First-principles data

When CaSiCl6 [Fm-3m] is calculated with PBEsol+D3, the mean electron effective mass is 0.45 electron masses.
When Hg2TlF [Pmmn] is calculated with r²SCAN+rVV10, the mean electron effective mass is 0.30 electron masses.
We ran WC on NaHgSe [C2/m] (remark: doubtful) and found that its mean electron effective mass is 0.21 electron masses.
We ran r²SCAN+rVV10 on CaMnTe2O8 [C2/m] and found that its mean electron effective mass is 1.36 electron masses.
When SrZn2P2 [P-3m1] (at 12 GPa) is calculated with PBEsol+D3(BJ) (remark: doubtful), the mean electron effective mass is 0.33 electron masses.
When Cs2Ba3Cu2Sb2S10 [C2/m] is calculated with r²SCAN+rVV10, the mean electron effective mass is 1.70 electron masses.
We ran r²SCAN on Li2MgZnCl6 [R3] and found that its mean electron effective mass is 0.64 electron masses.
We ran r²SCAN on Rb2BaSnO4 [I-4] and found that its mean electron effective mass is 0.45 electron masses.
We ran r²SCAN+U on RbK2GdCr2O8 [C2] and found that its mean electron effective mass is 8.40 electron masses.
When argyrodite Cu7PSe6 [P2_13] is calculated with r²SCAN, the mean electron effective mass is 0.45 electron masses.
We ran AM05 on HfTi2SiO8 [Pmmn] and found that its mean electron effective mass is 1.39 electron masses.
When Cs2TiI5Br [I4mm] is calculated with r²SCAN+rVV10, the mean electron effective mass is 2.00 electron masses.
When Eu2HI2F [P-4m2] is calculated with r²SCAN+rVV10, the mean electron effective mass is 1.10 electron masses.
We ran r²SCAN on FrCuAlF6 [Imma] and found that its mean electron effective mass is 21.00 electron masses.
When KCO [I4/mmm] is calculated with r²SCAN, the mean electron effective mass is 0.67 electron masses.
We ran r²SCAN on Sr3WO6 [C2/m] (+1% biaxial strain in the (010) plane) and found that its mean electron effective mass is 0.99 electron masses.
We ran r²SCAN on PbMg3(CO3)4 [R32] and found that its mean electron effective mass is 3.30 electron masses.
When C7H12O4 [P-1] is calculated with r²SCAN+rVV10, the mean electron effective mass is 13.00 electron masses.
When CsNa(NO3)2 [C2/c] is calculated with r²SCAN, the mean electron effective mass is 5.30 electron masses.
We ran r²SCAN on CaPaO2N [I4/mcm] and found that its mean electron effective mass is 3.40 electron masses.
When C10H18P2Pb [C2/c] is calculated with r²SCAN+rVV10, the mean electron effective mass is 0.66 electron masses.
When BeCu2GeS4 [Aem2] is calculated with r²SCAN, the mean electron effective mass is 0.43 electron masses.
When KLiCrO4 [I-4] (-1% (001) biaxial strain) is calculated with r²SCAN (remark: doubtful), the mean electron effective mass is 5.07 electron masses.
When Na5NbO5 [C2/c] is calculated with r²SCAN, the mean electron effective mass is 0.58 electron masses.
We ran r²SCAN on MgCd2HgS4 [I-42m] (uniaxial [100] strain of -0.8%) and found that its mean electron effective mass is 0.18 electron masses.
When C7H12ClO6P [P-1] is calculated with r²SCAN+rVV10, the mean electron effective mass is 11.00 electron masses.
When Ga3AlAsSb3 [Pmm2] is calculated with HLE17 (remark: doubtful: the gap is so narrow that the bands may be inverted), the mean electron effective mass is 0.03 electron masses.
When Cd2Zn3Se5 [I-4m2] (+2.4% biaxial strain in the (001) plane) is calculated with HSE, the mean electron effective mass is 0.12 electron masses.
When LaWN3 (lanthanum tungsten nitride) [Pmc2_1] is calculated with rev-vdW-DF2, the mean electron effective mass is 0.34 electron masses.
We ran HLE17 on AgInSe2 (silver indium selenide) [P4_2/m] (uniaxial [100] strain of -1%) and found that its mean electron effective mass is 0.55 electron masses.
We ran r²SCAN+rVV10 on Cs2YNpS4 [P2/m] and found that its mean electron effective mass is 0.51 electron masses.
We ran r²SCAN+rVV10 on C11H19NO5 [P21] and found that its mean electron effective mass is 18.00 electron masses.